Formula, Symmetry, System, Theory, Remark, Result
strontium magnesium iron hydride (SrMg2FeH8), "P-3m1, No. 164", -, hybrid DFT (HSE06), -, ε_inf 4.01; refraction index 2.00; Δn 0.053; R (below E_g) 0.111; clamped-ion polarisability 13.5 Å³ per formula unit
W2Si3Ge, "Amm2, No. 38", -, BEEF-vdW, -, DOS near E_F (about ±0.2 eV) 0.332 states/eV per atom
CrSiF6·4H2O, "P21/c, No. 14", -, r²SCAN+U+rVV10, -, "constant-volume specific heat (Cv, 298 K) 1.08 J g⁻¹ K⁻¹"
Cd5Pb3S7Te, "Cm, No. 8", -, hybrid DFT (HSE06), -, calculated density 5.513 g/cm^3; average nearest-neighbor distance 2.596 angstrom; lattice parameter a 14.19 angstrom; b-axis lattice constant 8.696 angstrom; cell length c 7.516 angstrom; angle between the a and c axes of the conventional cell 93.98 °
titanium germanide (Ti2Ge), "P63/mmc, No. 194", -, DFT (r2SCAN), -, EFG V_zz (Ge) 2.64 ×10²¹ V/m²; η_Q(Ge) 0.00; unsigned quadrupole coupling constant (QCC) of Ge 12.5 MHz; highest nuclear quadrupole resonance frequency of germanium 2.09 MHz
Ni3ZnC, Pm-3m, "Li substituting for Zn, 1 in 8", r²SCAN+rVV10, -, substitutional energy -0.27 eV
Y6NS5, C2/m, -, DFT (r2SCAN), -, VLT (10 nm film) 73 %; bandwidth of hyperbolic dispersion 0.00 eV; average interband ε₂ between 800 and 2500 nm 25
a-La40O60, -, "Mo_La center, mean across sites", DFT (r2SCAN), the same calculation in HSE06 failed its lab check; a learned potential made the glass, trap level E_t − E_v (+3/+2) 1.83 eV; trap level E_t − E_v (+2/+1) 2.23 eV; trap level E_t − E_v (+1/0) 2.66 eV; trap level E_t − E_v (0/-1) 3.16 eV; trap level E_t − E_v (+1/-1) 2.91 eV